{"formula": "AlCTi2 MAX phase", "sg": "P6_3/mmc", "xc": "rMS-RPBEl", "unit cell volume [Å³]": 112.3, "number of atoms in the cell": 8}
{"formula": "KNaO2Pt", "sg": "P2_1/m", "xc": "r²SCAN", "unit cell volume [Å³]": 153.0, "number of atoms in the cell": 10}